Crystal; Space group; Theory; Result
Li2HgSnS2Te2; #42; PET-OMAD-S+D3(BJ) (machine-learned potential); "cell volume 809.4 Å³; number of formula units Z 4"
C15H13BrN2; #2; r2SCAN+rVV10; cell volume (62 atoms) 604.5 Å³
SnPbGe3Si3; Pm; HISS; unit-cell volume (Z = 1) 196.5 Å³
In5BN6; #157; PET-OMat-S+D3(BJ) (machine-learned potential); unit-cell volume (12 atoms) 162.7 Å³